Computed values

Formula; Symmetry; Method; Calculated min. direct gap [eV]
calcium copper selenite; C2/c; hybrid DFT (HSE06); 3.97